We ran the Bethe-Salpeter equation (on r2SCAN's bands, from G0W0's gap) on ZnZr(BO₃)₂ (R3̄, #148) (gap: G0W0) and found that its calculated photon energy of the first bright exciton (counted from G0W0's gap) is 5.81 eV.
When GeSO₄ (Pnma, #62) (gap: G0W0) is calculated with the Bethe-Salpeter equation (on r2SCAN's bands, from G0W0's gap), the calculated photon energy of the first bright exciton (counted from G0W0's gap) is 6.66 eV.
When RbYO2 (R-3m) (gap: G0W0) is calculated with the Bethe-Salpeter equation (on r2SCAN's bands, from G0W0's gap), the calculated photon energy of the first bright exciton (counted from G0W0's gap) is 5.58 eV.
When Mg₂ScTaO₆ (R3, #146) (gap: G0W0) is calculated with the Bethe-Salpeter equation (on r2SCAN's bands, from G0W0's gap), the calculated photon energy of the first bright exciton (counted from G0W0's gap) is 5.87 eV.